PdHf₄ in No. 139 was studied in PBEsol+DMFT, where its Sommerfeld coefficient equals 11.615 mJ/(mol K²).

Ni₇Pt₅ in No. 12 was studied in PBEsol+DMFT, where its Sommerfeld coefficient equals 116.05 mJ/(mol K²).

Pd3WSe5 in R3 was studied in PBEsol+DMFT, where its Sommerfeld coefficient equals 7.200 mJ/(mol K²).

Within PBEsol+DMFT, Pd₂Lu₂Ge in No. 71 is found to have a Sommerfeld coefficient of 5.955 mJ/(mol K²).

Within PBEsol+DMFT, VMoP in No. 189 (in the unit cell of NbVP) is found to have a Sommerfeld coefficient of 8.163 mJ/(mol K²).

Within PBEsol+DMFT, epsilon-CoSi (uniaxially strained by -1.2% along [110]) is found to have a Sommerfeld coefficient of 0.960 mJ/(mol K²). Experiment gives unstrained CoSi (P213) a Sommerfeld coefficient of 1.3 mJ/(mol K²).

TaTiPtSe6 in Cm (at 0.5 GPa) was studied in PBEsol+DMFT, where its Sommerfeld coefficient equals 12.312 mJ/(mol K²).

Ni4Bi2Sb2As3P in P1 was studied in PBEsol+DMFT, where its Sommerfeld coefficient equals 10.30 mJ/(mol K²).